With r2SCAN+rVV10, we obtain for KTi₂Se₄ (P2/m) an energy of formation of -1.41 eV/atom.

Calculations on C₁₆H₁₈NO₃P (P1̄) with r2SCAN+rVV10 shifted to the HSE06 gap yield a refractive index at 589 nm (at 38° from c) of 1.56, a refractive index at 589 nm (at 45° from b) of 1.85 and a refractive index at 589 nm (at 45° from a) of 1.87.